First-principles data

1. orthorhombic TiSn7O16 (space group Immm), V_Sn, Wyck. 4i, x/a = 0, y/b = 0, z/c = 0.25: r2SCAN with HSE06 band edges unpaired electrons (charge +4) 2, unpaired electrons (charge +3) 1, unpaired electrons (charge +2) 0.00, unpaired electrons (charge +1) 1, unpaired electrons (charge 0) 0.00, unpaired electrons (charge -3) 1
2. monoclinic Pt2SnS6 (space group C2/m), V_S, Wyck. 4i, x/a = 0.33, y/b = 0, z/c = 0.9: r2SCAN+rVV10 with HSE06 band edges (remark: further charges may be stable) unpaired electrons (charge +2) 0.00, unpaired electrons (charge +1) 1, unpaired electrons (charge 0) 0.00, unpaired electrons (charge -1) 1
3. KCu3Te2 (space group C2/m), interstitial H: r2SCAN with HSE06 band edges unpaired electrons (charge 0) 1, unpaired electrons (charge -1) 0.00
4. Li5La5Si4N12 (space group P-4b2), Li on La's site, site 2d at 0 0.5 0.5: r2SCAN with HSE06 band edges (remark: further charges may be stable) unpaired electrons (charge +2) 2, unpaired electrons (charge 0) 2, unpaired electrons (charge -1) 1, unpaired electrons (charge -2) 0.00
5. palmierite (potassium lead sulfate), Ba_K: r2SCAN with HSE06 band edges (remark: further charges may be stable) unpaired electrons (charge +1) 0.00, unpaired electrons (charge 0) 1
6. zinc rhodium oxide spinel, H_i: r2SCAN with HSE06 band edges unpaired electrons (charge +1) 0.00, unpaired electrons (charge 0) 1, unpaired electrons (charge -1) 0.00
7. cubic Zn4Se3S (space group P-43m), S_i: r2SCAN with HSE06 band edges unpaired electrons (charge +1) 1, unpaired electrons (charge 0) 0.00, unpaired electrons (charge -2) 0.00
8. orthorhombic MgNb2O6 (magnesium niobate) (space group Pbcn), Ti_Nb: r2SCAN with HSE06 band edges unpaired electrons (charge +3) 0.00, unpaired electrons (charge +2) 1, unpaired electrons (charge +1) 0.00, unpaired electrons (charge -1) 0.00